Computed values

- TiW2 [I4/mmm, No. 139]: EAM (force field) unit cell volume 98.13 Å³, number of formula units Z 2
- LaAuZn2Ga [I-4m2, No. 119]: SevenNet-l3i5 (machine-learned potential) unit cell volume 206.2 Å³, number of formula units Z 2
- KAl2SbO6 [Pna2_1, No. 33]: DFT-r2SCAN unit cell volume (Z = 8) 1017 Å³, volume per atom 12.71 Å³
- magnesium metagermanate [Cm, No. 8]: rigid-ion Morse (force field) unit cell volume (Z = 4) 217.6 Å³
- C15H14FNO2 [C2, No. 5]: r2SCAN+rVV10 unit cell volume 1201 Å³, number of atoms in the cell 132
- iridium: MACE-MPA-0 (machine-learned potential) unit cell volume (4 atoms) 57.37 Å³, volume per atom 14.34 Å³
- CoCu3Al8 [C2, No. 5]: DFT-PBEsol unit cell volume 340.0 Å³, number of atoms in the cell 24, volume per atom 14.16 Å³
- Zr2IrNi3 [R-3m]: DFT-r2SCAN unit cell volume (hexagonal axes) 261.4 Å³, number of formula units Z 3, volume per atom 14.52 Å³